DFT results

r²SCAN with HSE06 band edges run on Ag₃BiS₃ (space group P2₁/c, no. 14), v(S), Wyckoff position 4e at (0.44, 0.66, 0.6) (remark: further charges may be stable) finished: no-phonon line energy for hole trapping by the defect in charge state -2 = 1.38 eV, lattice relaxation energy for hole capture by the -2 charge state = 0.38 eV, average phonon energy for hole capture in charge state -2 = 13 meV, Huang–Rhys factor (lower bound) for hole capture in the -2 charge state = 29.2, classical barrier height Eb for nonradiative h⁺ capture at q = -2 = 0.66 eV, peak emission energy Eem for hole capture at charge -2 (if radiative) = 1.00 eV
N12 run on Br₅CaTi (space group C2/c, no. 15) finished: atomic volume = 31.5 Å^3/atom
DFT-r2SCAN run on Ca₄Ni₃O₁₀ (space group Pbca, no. 61) finished: calculated band gap = 1.14 eV
PBEsol+DMFT run on CrCu₂Se₄Si (space group Pmn2₁, no. 31), +3.6% biaxial strain in (100), no Poisson relaxation finished: largest long-lived d-shell local moment in the paramagnetic state = 4.566 μB, maximum equal-time d-shell moment = 4.619 μB
r²SCAN+rVV10 with HSE06 band edges run on Fm-3m TiC(100) on F-43m InP(100) (remark: this method failed a lab check: a barrier's change between two metals on one substrate) finished: Schottky barrier Φn = 0.0662 eV, Schottky barrier Φp = 1.32 eV
r²SCAN+rVV10 shifted to the HSE06 gap run on Cl₈PbSn₃ (space group Pm-3m, no. 221) finished: static refractive index n(0) = 2.18, ion-clamped dielectric constant = 4.73, real refractive index (589 nm) = 2.26, Abbe value = 18, direct-transition absorption onset at α = 1 × 10⁴ cm⁻¹ = 4.33 eV, calculated optical absorption onset relative to Eg = 0.81 eV
DFT-r2SCAN run on B2 MnNi (space group Pm-3m, no. 221) (remark: without LO-TO splitting) finished: highest phonon wavenumber at q = 0 (without LO–TO splitting) = 263 cm^-1
DFT-HSE06 run on MnNaO₄Pd (space group Imma, no. 74) finished: calculated lowest direct bandgap = 2.45 eV
DFT-r2SCAN run on MgGa2Bi (space group P4/mmm) finished: magnitude of the Ga quadrupole coupling constant = 10.5 MHz, highest-frequency Ga NQR line = 5.43 MHz, electric field gradient Vzz at Bi = 49.5 ×10²¹ V/m², ηQ(Bi) = 0.00, magnitude of the Bi quadrupole coupling constant = 505 MHz, highest-frequency Bi NQR line = 84.2 MHz
r²SCAN shifted to the HSE06 gap run on KLaO2 (space group R-3m) finished: ordinary-ray index of refraction at a wavelength of 589 nm = 1.90, refractive index for 589 nm light polarised parallel to the c-axis = 1.80
DFT-r2SCAN run on Pd₅Sn₂Sr (space group Immm, no. 71) finished: closest Pd–Sn contact distance = 2.61 Å, closest Sr–Pd contact distance = 3.36 Å
r²SCAN + SOC run on MnN₃Th₂ (space group Immm, no. 71) finished: magnetocrystalline anisotropy K = 1.51 MJ/m³, magnetocrystalline anisotropy energy = 0.82 meV per magnetic atom
r²SCAN + SOC run on C₇H₇NO₆Zn (space group C2/c, no. 15) finished: energy separation of the spin-split valence bands = 0.00 meV, valence-band linear Rashba/Dresselhaus spin-splitting coefficient = 0.00 eV Å, conduction band spin-splitting energy = 0.00 meV, SOC-induced spin-splitting parameter α (conduction band) = 0.00 eV Å
r²SCAN+U run on CsRb2PuBr6 (space group P21/c) finished: net magnetic moment μ = 0.50 μ_B/atom
r²SCAN+rVV10 run on glassy Ge₀.₃₄Se₀.₆₆ (remark: a learned potential made the glass) finished: density (d) = 4.195 g cm⁻³, elastic modulus = 16.2 GPa, CN_avg = 2.67, bond length (mean) = 2.380 Å, E_form = -0.193 eV atom⁻¹
DFT-PBEsol run on Au₄Cu₄Ge (space group I4/mmm, no. 139), Ga(Au), sublattice concentration 1/12 finished: density of states N(E) averaged over approximately EF ± 0.4 eV = 0.323 states/eV per atom
r²SCAN+U run on ZnMnCr2O6 (space group R3), at 600 K finished: median mean free path of heat-carrying phonons = 36 nm, median vg (heat carriers) = 4.1 km s⁻¹, median τ of heat-carrying phonons = 6.9 ps
r²SCAN+rVV10 run on P2S7 (space group P-1) finished: linear pressure coefficient of Eg = -94.9 meV/GPa, calculated hydrostatic deformation potential of the gap (dE_g/dlnV) = 1.16 eV, calculated rate of change of the minimum vertical gap with the natural logarithm of volume = 0.82 eV, bulk modulus −V(∂P/∂V) = 12.2 GPa
DFT-r2SCAN run on NiTa₃W₂ (space group Cmmm, no. 65) finished: atomic volume = 16.1 Å^3/atom
DFT-r2SCAN run on NiZn₂ (space group Cmcm, no. 63) finished: spectral position of the reflectivity minimum = 470 nm, minimum reflectance of the dip = 47 %
HSE06+D3(BJ) run on ordered In₀.₇₅Ga₀.₂₅Te₀.₅Se₀.₂₅S₀.₂₅ (space group Cm, no. 8), shear strain of +4.5% between the [001] and [010] directions finished: lowest zone-centre optic mode frequency (negative when imaginary) = 39.97 cm^-1
PET-OMat-S (machine-learned potential) run on ordered Mg₀.₂Cd₀.₄Hg₀.₄Se (space group R3m, no. 160) (remark: without LO-TO splitting) finished: highest phonon wavenumber at q = 0 (without LO–TO splitting) = 277 cm^-1
DFT-r2SCAN run on Ag₃InLa₃Mg₂ (space group Amm2, no. 38) finished: superconducting transition temperature for μ* = 0.10 = 2.6 K, superconducting transition temperature for μ* = 0.16 = 1.3 K
DFT-r2SCAN run on TiPt7 (space group I4/mmm) finished: average interband ε₂ between 800 and 2500 nm = 76